Zr6SiTe2 (space group P-62m)
functional: DFT-r2SCAN
real part of the dielectric function at 633 nm: -5.2
absorptive part ε_2 of the complex permittivity for 633 nm light: 32

CrMn2 intermetallic (space group P-3m1, #164)
functional: DFT-r2SCAN
real part of the dielectric function at 633 nm: 1.1
absorptive part ε_2 of the complex permittivity for 633 nm light: 5.4